According to r²SCAN with HSE06 band edges, a Tl/Si(001) Schottky contact has an electron barrier of 0.662 eV and a hole barrier of 0.457 eV.
According to r²SCAN+rVV10 with HSE06 band edges, orthorhombic TiSi(001) on an orthorhombic MoO₃(100) substrate (remark: this method failed a lab check: a barrier's change between two metals on one substrate) has an electron barrier of 0.27 eV and a hole barrier of 2.93 eV.
According to r²SCAN+rVV10 with HSE06 band edges, the Pd(110)–1L-phosphorene interface (remark: the sheet didn't stay whole; this method failed a lab check: a barrier's change between two contacts, against spectra) has an electron barrier of 0.594 eV and a hole barrier of 0.923 eV.
At the r²SCAN with HSE06 band edges level, a Pd₃P/InAlAs₂(001) Schottky contact (remark: this method failed its lab check) shows an electron barrier of 0.55 eV and a hole barrier of 0.81 eV.
According to r²SCAN+rVV10 with HSE06 band edges, tetragonal W₅Si₃(110) on a TiO₂(100) [P4₂/mnm] substrate (remark: this method failed a lab check: a barrier's change between two metals on one substrate) has an electron barrier of 0.45 eV and a hole barrier of 2.92 eV.
According to r²SCAN with HSE06 band edges, Hf2Ga on AlGaN2(000-1) (remark: this method failed its lab check) has an electron barrier of 2.46 eV and a hole barrier of 1.73 eV.
According to r²SCAN+rVV10 with HSE06 band edges, I41/amd Zr9S2(001) on P-3m1 ZrSe2(0001) (remark: this method failed a lab check: a barrier's change between two metals on one substrate) has an electron barrier of 0.13 eV and a hole barrier of 0.71 eV.
According to r²SCAN with HSE06 band edges, a Ta₂AlC/GaN(101̄0) Schottky contact (remark: this method failed its lab check) has an electron barrier of 0.35 eV and a hole barrier of 2.80 eV.
According to r²SCAN with HSE06 band edges, RhTe on F-terminated diamond(111) (remark: this method failed its lab check) has an electron barrier of 1.30 eV and a hole barrier of 4.00 eV.
According to r²SCAN+rVV10 with HSE06 band edges, cubic HfRu(110) on an orthorhombic Si₂N₂O(010) substrate (remark: this method failed a lab check: a barrier's change between two metals on one substrate) has an electron barrier of 3.36 eV and a hole barrier of 3.29 eV.
At the r²SCAN with HSE06 band edges level, a Mo/InGaAs₂(110) Schottky contact (remark: this method failed a lab check: a barrier's change between two contacts on one III–V crystal; this method failed a lab check: a barrier's change between two nitrides or other such compounds on Si or Ge) shows an electron barrier of -0.174 eV and a hole barrier of 0.693 eV.
According to r²SCAN with HSE06 band edges, a CoGa₃/ZnSe(001) Schottky contact (remark: this method failed its lab check) has an electron barrier of 0.79 eV and a hole barrier of 1.50 eV.
According to r²SCAN+rVV10 with HSE06 band edges, orthorhombic V₃B₄(001) on a fluorite CaF₂(110) substrate (remark: this method failed a lab check: a barrier's change between two metals on one substrate) has an electron barrier of 1.93 eV and a hole barrier of 7.56 eV.
According to r²SCAN+rVV10 with HSE06 band edges, fcc Pd(100) on a hexagonal AcCl₃(101̄1) substrate (remark: this method failed a lab check: a barrier's change between two metals on one substrate) has an electron barrier of 2.82 eV and a hole barrier of 3.46 eV.
At the r²SCAN+rVV10 with HSE06 band edges level, Fe(110) in contact with KBr(110) (rock salt type) shows an electron barrier of 1.94 eV.
According to r²SCAN with HSE06 band edges, a WSi₂/Si(110) Schottky contact, with Li segregated at the interface (remark: this method failed its lab check) has an electron barrier of 0.30 eV and a hole barrier of 0.82 eV.
According to r²SCAN with HSE06 band edges, a Cr/AlAs(110) Schottky contact (remark: this method failed a lab check: a barrier's change between two contacts on one III–V crystal; this method failed a lab check: a barrier's change between two nitrides or other such compounds on Si or Ge) has an electron barrier of 0.34 eV and a hole barrier of 1.65 eV.
According to r²SCAN with HSE06 band edges, MoSi2 on Si(111), with segregated In (remark: this method failed its lab check) has an electron barrier of 0.60 eV and a hole barrier of 0.52 eV.
At the r²SCAN+rVV10 with HSE06 band edges level, cubic Ca(111) on a wurtz-stannite Cu₂CdSiSe₄(010) substrate (remark: this method failed a lab check: a barrier's change between two metals on one substrate) shows an electron barrier of 0.50 eV and a hole barrier of 1.07 eV.
At the r²SCAN+rVV10 with HSE06 band edges level, Fd-3m ZrW2(110) on R-3c LaAlO3(10-14) (remark: this method failed a lab check: a barrier's change between two metals on one substrate) shows an electron barrier of 1.14 eV and a hole barrier of 4.11 eV.
According to r²SCAN+rVV10 with HSE06 band edges, monolayer GaTe on ZrSiS (remark: this method failed a lab check: a barrier's change between two contacts, against spectra) has an electron barrier of 1.18 eV and a hole barrier of 0.946 eV.
At the r²SCAN+rVV10 with HSE06 band edges level, cubic TiN(100) on a cubic GaSb(100) substrate (remark: this method failed a lab check: a barrier's change between two metals on one substrate) shows an electron barrier of 0.644 eV and a hole barrier of -0.0295 eV.
At the r²SCAN+rVV10 with HSE06 band edges level, orthorhombic CuTe(001) on a matlockite-type PbBrF(001) substrate (remark: this method failed a lab check: a barrier's change between two metals on one substrate) shows an electron barrier of 0.708 eV and a hole barrier of 2.55 eV.
According to r²SCAN+rVV10 with HSE06 band edges, orthorhombic Cr₃C₂(001) on a monoclinic Ca₃V₂O₈(100) substrate (remark: this method failed a lab check: a barrier's change between two metals on one substrate) has an electron barrier of 0.645 eV and a hole barrier of 4.36 eV.